r²SCAN gives BaSr2WN4 (Pmn21) a ΔE(VB1–VB2) of 0.01 eV.

r2SCAN+rVV10 predicts that Ba5Sb2OSe (P4/mmm, no. 123) has a ΔE(VB1–VB2) of 0.00 eV.

r2SCAN+rVV10 gives SiH2Br2 (Fdd2, no. 43) a ΔE(VB1–VB2) of 0.00 eV.

r2SCAN+rVV10 predicts that KCeAgSe3 (P2_1/m, no. 11) has a ΔE(VB1–VB2) of 0.38 eV.

r2SCAN+rVV10 predicts that C15H19NO3 (P2_1, no. 4) has a ΔE(VB1–VB2) of 0.00 eV.

r2SCAN+rVV10 predicts that C4H8N2O4 (Pbca, no. 61) has a ΔE(VB1–VB2) of 0.00 eV.

r²SCAN gives CaTiTeO6 (P312, no. 149) a ΔE(VB1–VB2) of 0.18 eV.

r²SCAN gives Mg2InSbN4 (Pmn21) a ΔE(VB1–VB2) of 0.00 eV.

r²SCAN predicts that LaAu(CO3)2 (C2/c, no. 15) has a ΔE(VB1–VB2) of 0.00 eV.

r2SCAN+rVV10 gives RbNCl (P2_1/c, no. 14) a ΔE(VB1–VB2) of 0.00 eV.

r2SCAN+rVV10 gives SrCa2Cl6 (P-31m) a ΔE(VB1–VB2) of 0.10 eV.

r²SCAN predicts that Rb2YBiO4 (P2/m, no. 10) has a ΔE(VB1–VB2) of 1.59 eV.